{"formula": "intermetallic HfScCo", "sg": "No. 46", "xc": "PBEsol+DMFT", "Sommerfeld coefficient γ [mJ/(mol K²)]": 8.211}
{"formula": "intermetallic La4Rh2Au", "sg": "No. 122", "xc": "r²SCAN", "energy above the convex hull [meV atom⁻¹]": 8, "cohesion energy [eV per atom]": 5.04, "density of states at the Fermi energy [per eV per atom]": 0.95, "Sommerfeld constant without mass enhancement [mJ/(mol K²)]": 15.68, "mass density [g/cm^3]": 8.35, "spin-orbit-corrected formation energy per atom [eV per atom]": -0.754}
{"formula": "Mo5B2As", "sg": "No. 140", "xc": "PBEsol+DMFT", "Sommerfeld coefficient γ [mJ/(mol K²)]": 15.144}
{"formula": "HfZrRhZn", "sg": "P4mm", "xc": "r²SCAN", "energy above the convex hull [meV atom⁻¹]": 81, "cohesion energy [eV per atom]": 5.29, "density of states at the Fermi energy [per eV per atom]": 0.57, "Sommerfeld constant without mass enhancement [mJ/(mol K²)]": 5.36, "mass density [g/cm^3]": 10.24, "spin-orbit-corrected formation energy per atom [eV per atom]": -0.556}